Calculated properties

crystal & symmetry & method & result \\
\hline
SrScHfPt$_{2}$ & I-4m2, no. 119 & r2SCAN meta-GGA & NN Hf–Pt separation 2.70 Å; NN Sc–Pt separation 2.70 Å; NN Sr–Pt separation 3.50 Å \\
Ni2Te3 & R-3m & r2SCAN+rVV10 & NN Ni–Te separation 2.51 Å \\
La$_{2}$Y$_{9}$Sc & P4/mmm, no. 123 & r2SCAN meta-GGA & NN Y–Sc separation 3.56 Å; nearest-neighbour spacing d(Y–Y) 3.56 Å; NN La–Y separation 3.60 Å \\
Sr2AgAl3Ge4 & P-4m2 & r2SCAN meta-GGA & NN Al–Ge separation 2.51 Å; NN Ag–Ge separation 2.70 Å; NN Sr–Ge separation 3.41 Å \\
C$_{18}$H$_{17}$NO$_{2}$S & P2$_{1}$, no. 4 & r2SCAN+rVV10 & NN H–N separation 1.01 Å; NN C–H separation 1.08 Å; NN C–O separation 1.22 Å; nearest-neighbour spacing d(C–C) 1.37 Å; NN C–S separation 1.77 Å \\
Sn$_{3}$(PO$_{4}$)$_{2}$ & C2/c, no. 15 & r2SCAN meta-GGA & NN P–O separation 1.52 Å; NN Sn–O separation 2.14 Å \\
Sc$_{2}$Pd$_{2}$Al & Immm, no. 71 & r2SCAN meta-GGA & NN Pd–Al separation 2.57 Å; NN Sc–Pd separation 2.74 Å \\
Rb$_{2}$PuI$_{4}$Br$_{2}$ & C2/m, no. 12 & r2SCAN+U & NN Pu–Br separation 2.75 Å; NN Pu–I separation 3.01 Å; NN Rb–Br separation 3.49 Å \\
Y$_{2}$RuZn$_{4}$ & P4/nmm, no. 129 & r2SCAN meta-GGA & nearest-neighbour spacing d(Zn–Zn) 2.50 Å; NN Y–Ru separation 2.64 Å; NN Y–Zn separation 2.96 Å \\
ZrRuI$_{6}$ & P31m, no. 157 & r2SCAN+rVV10 & NN Ru–I separation 2.73 Å; NN Zr–I separation 2.81 Å \\
MoCoP$_{2}$ & P6$_{3}$/mmc, no. 194 & r2SCAN meta-GGA & NN Co–P separation 2.25 Å; NN Mo–P separation 2.47 Å \\
K$_{2}$YScS$_{4}$ & P2/m, no. 10 & r2SCAN meta-GGA & NN Sc–S separation 2.64 Å; NN Y–S separation 2.74 Å; NN K–S separation 3.13 Å \\
TaNb$_{2}$Mo & F-43m, no. 216 & r2SCAN meta-GGA & nearest-neighbour spacing d(Nb–Nb) 2.82 Å; NN Ta–Mo separation 2.82 Å; NN Ta–Nb separation 2.82 Å \\
Hf2PtP2 & P63/mmc & r2SCAN meta-GGA & NN Pt–P separation 2.25 Å; NN Hf–P separation 2.62 Å \\
KRh$_{2}$SbP & I4mm, no. 107 & r2SCAN meta-GGA & NN Rh–P separation 2.29 Å; NN Rh–Sb separation 2.62 Å; NN K–P separation 3.44 Å \\
CaU$_{2}$O$_{6}$ & Immm, no. 71 & r2SCAN+U & NN U–O separation 2.17 Å; NN Ca–O separation 2.36 Å \\